## MgZr2TiBi2 (Immm, #71)
PET-OMat-S (machine-learned potential) results
cell volume V (Z = 2): 276.2 Å³

## LiAgI2 (P3m1, #156)
r²SCAN+rVV10 results
cell volume V: 134.0 Å³
number of atoms in the cell: 4

## C2H6MnO6 (P21/c, #14)
r²SCAN+U+rVV10 results
cell volume V: 582.0 Å³
number of atoms in the cell: 60
volume per atom: 9.700 Å³

## ordered Al0.25Ga0.75Te0.375Se0.375S0.25 (Pm, #6)
MACE-MPA-0+D3(BJ) (machine-learned potential) results
cell volume V: 412.4 Å³
number of atoms in the cell: 16